Calculated properties

| Compound | Symmetry | Theory | Result |
|---|---|---|---|
| GeMo3Nb3Sn | R3, no. 146 | DFT-r2SCAN | spin polarization of the current (negative for minority spin) 0.00 %; ω_p,min over all directions 2.91 eV; free-carrier plasma frequency along the direction where it is highest 2.95 eV; ρ_0λ 22.5 10⁻¹⁶ Ω m²; best-axis ρλ product 21.8 10⁻¹⁶ Ω m²; ρλ along the worst axis 22.8 10⁻¹⁶ Ω m² |
| CuSb2 | Fm-3m, no. 225 | r2SCAN+rVV10 | spin polarization of the current (negative for minority spin) 0.00 %; Fermi velocity (RMS average) 13.80 10⁵ m/s; ω_p,min over all directions 9.63 eV; ρ_0λ 7.5 10⁻¹⁶ Ω m²; best-axis ρλ product 7.5 10⁻¹⁶ Ω m²; ρλ along the worst axis 7.5 10⁻¹⁶ Ω m² |
| ISn5Te4 | I4/m, no. 87 | r2SCAN+rVV10 | spin polarization of the current (negative for minority spin) 0.00 %; Fermi velocity (RMS average) 4.80 10⁵ m/s; ω_p,min over all directions 3.32 eV; ρ_0λ 22.7 10⁻¹⁶ Ω m²; best-axis ρλ product 22.6 10⁻¹⁶ Ω m²; ρλ along the worst axis 22.8 10⁻¹⁶ Ω m² |
| Ba2BiCdO6 | I4/m, no. 87 | DFT-r2SCAN | spin polarization of the current (negative for minority spin) 0.00 %; ω_p,min over all directions 2.51 eV; free-carrier plasma frequency along the direction where it is highest 2.55 eV; ρ_0λ 25.1 10⁻¹⁶ Ω m²; best-axis ρλ product 25.0 10⁻¹⁶ Ω m²; ρλ along the worst axis 25.5 10⁻¹⁶ Ω m² |